Compound & Symmetry & Functional & Ratio of the highest to the lowest resistivity by direction & Phonon-limited resistivity at 300 K along the best direction [μΩ cm] & Resistivity at 300 K of a square wire 8 nm wide [μΩ cm] & Drude lifetime of the electrons at 300 K [fs] & Plasma energy in PBEsol [eV] & Phonon-limited resistivity at 77 K by Ziman's formula [μΩ cm] \\
\hline
PaN & Fm-3m & DFT-PBEsol & 1.00 & 2.48 & 11.6 & 77.6 & 5.05 & 0.31 \\
PaBC & Cmcm & DFT-PBEsol & 22.71 & 6.85 & 14.3 & 26.8 & 3.72 & 1.01 \\
Ni$_3$Hg$_2$S$_2$ (nickel mercury sulfide) & R-3m & DFT-PBEsol & 2.36 & 15.99 & 31.9 & 20.4 & 3.48 & 3.29 \\